First-principles data

CuUAs2 [P4/nmm] by DFT-r2SCAN => cohesive energy of the solid 4.45 eV atom⁻¹, density 9.87 g/cc, formation energy per atom including spin-orbit coupling -0.685 eV atom⁻¹; vs experiment: density = 10.04 g/cm³ (tetragonal)
NpCuI6 [C2/m] by r2SCAN+rVV10 => cohesive energy of the solid 2.93 eV atom⁻¹, density 5.72 g/cc, formation energy per atom including spin-orbit coupling -0.695 eV atom⁻¹
UZnCsSe3 [Cmcm] by r2SCAN+rVV10 => cohesive energy of the solid 4.13 eV atom⁻¹, density 5.97 g/cc, formation energy per atom including spin-orbit coupling -1.346 eV atom⁻¹
SiC [P63mc] by DFT-r2SCAN => cohesive energy of the solid 6.44 eV atom⁻¹, density 3.22 g/cc; vs experiment: SiC (4H, P63mc): density = 3.21 g/cm³; SiC (phase not stated): cohesive energy = 283 kcal/mol (heat of vaporization)
Fe2BaN2 [Ibam] by DFT-r2SCAN => cohesive energy of the solid 4.63 eV atom⁻¹, density 5.15 g/cc
Na2LiNp3Se6 [C2/m] by r2SCAN+rVV10 => cohesive energy of the solid 4.62 eV atom⁻¹, density 6.62 g/cc, formation energy per atom including spin-orbit coupling -1.669 eV atom⁻¹
Mg2Sr3Ba2 [Cmmm] by DFT-r2SCAN => cohesive energy of the solid 1.85 eV atom⁻¹, density 2.86 g/cc
NiPt5Bi [P4/mmm] by DFT-r2SCAN => cohesive energy of the solid 5.10 eV atom⁻¹, density 17.15 g/cc
Au2Pd3Ni [Cmmm] by DFT-r2SCAN => cohesive energy of the solid 4.00 eV atom⁻¹, density 14.08 g/cc
MgSrBa3 [C2/m] by DFT-r2SCAN => cohesive energy of the solid 1.92 eV atom⁻¹, density 3.18 g/cc
InMnZr2 [Pmma] by DFT-r2SCAN => cohesive energy of the solid 4.45 eV atom⁻¹, density 7.07 g/cc
Ca12Sr3Ba [P4/mmm] by DFT-r2SCAN => cohesive energy of the solid 2.00 eV atom⁻¹, density 1.95 g/cc
MgBa4 [Cmme] by DFT-r2SCAN => cohesive energy of the solid 1.92 eV atom⁻¹, density 3.35 g/cc
NpPb2LiTe4 [P2/m] by r2SCAN+rVV10 => cohesive energy of the solid 3.70 eV atom⁻¹, density 7.50 g/cc, formation energy per atom including spin-orbit coupling -0.775 eV atom⁻¹
Sr6InAl [I4/mmm] by DFT-r2SCAN => cohesive energy of the solid 2.26 eV atom⁻¹, density 3.15 g/cc